According to r2SCAN+rVV10, C14H8F16I2N2 [#2] has an iodine 5p occupation number per atom of 4.9, a centre of gravity of the occupied I 5p states with respect to the top of the valence band of -0.37 eV, a fluorine 2p occupation number per atom of 5.2 and a centre of gravity of the occupied F 2p states with respect to the top of the valence band of -5.52 eV.